{"compound": "Bi4Ca12K3Se3Br9", "space_group": "No. 223", "system": "sodium substituting for calcium (Na_Ca)", "method": "the study of a defect (r2SCAN, along one configuration coordinate)", "room-temperature width of the acceptor's emission band [eV]": 0.35, "defect's Huang-Rhys factor": 16.3}
{"compound": "Cd3Bi2I12", "space_group": "No. 162", "system": "sodium substituting for cadmium (Na_Cd)", "method": "the study of a defect (r2SCAN+rVV10, along one configuration coordinate)", "room-temperature width of the acceptor's emission band [eV]": 0.52, "defect's Huang-Rhys factor": 81.5}